Simulation summary

HSE06 gives Pb$_2$Cd$_3$S$_3$Se$_2$ [R3m, #160] a volume of the conventional unit cell (hexagonal axes, Z = 3) of 919.0 Å³.

PBEsol predicts that wurtzite-stannite MnCu$_2$SiS$_4$ has a volume of the conventional unit cell of 284.5 Å³ and a number of atoms in the cell of 16.

r2SCAN predicts that Hf$_2$MoCu [P4/mmm, #123] has a volume of the conventional unit cell (4 atoms) of 70.12 Å³.

HSE06+D3 gives Cu$_3$I$_2$Cl [Cmc2$_1$, #36] a volume of the conventional unit cell (24 atoms) of 572.4 Å³ and a volume per atom of 23.85 Å³.

r²SCAN+rVV10 gives Zn5Te4S [I-4] a volume of the conventional unit cell of 525.2 Å³ and a number of atoms in the cell of 20.

PBE gives LaAlTa$_2$S$_8$ [Cm, #8] a volume of the conventional unit cell (24 atoms) of 579.5 Å³ and a volume per atom of 24.15 Å³.

Tersoff (force field) predicts that Ge [C2/m] has a volume of the conventional unit cell of 383.4 Å³ and a number of atoms in the cell of 16.

vdW-DF-C09 predicts that TiWN [Cm, #8] has a volume of the conventional unit cell (18 atoms) of 215.5 Å³.

MACE-MPA-0 (machine-learned potential) gives AgGaOS [P2$_1$/c, #14] a volume of the conventional unit cell of 309.8 Å³, a number of formula units Z of 4 and a volume per atom of 19.36 Å³.

PBE predicts that ScTaO$_4$ [Cmmm, #65] has a volume of the conventional unit cell (12 atoms) of 145.1 Å³.

r²SCAN+rVV10 predicts that ScMnInBi3 [P2] has a volume of the conventional unit cell of 304.7 Å³ and a number of atoms in the cell of 12.

PBE+U predicts that Cu3VI6O18 [P-1] has a volume of the conventional unit cell (Z = 1) of 440.2 Å³ and a volume per atom of 15.72 Å³.

r2SCAN predicts that BeGe5Sb2 [P-4m2] has a volume of the conventional unit cell of 192.6 Å³, a number of atoms in the cell of 8 and a volume per atom of 24.07 Å³.

r2SCAN gives CaLaAuNi [Amm2, #38] a volume of the conventional unit cell of 196.4 Å³ and a number of atoms in the cell of 8.

TM predicts that Ag$_2$ZnI$_4$ [P$\bar{4}$2m, #111] has a volume of the conventional unit cell (7 atoms) of 242.4 Å³.

r²SCAN+rVV10 gives ScSbSe$_2$Te [Cm, #8] a volume of the conventional unit cell of 553.0 Å³ and a number of atoms in the cell of 20.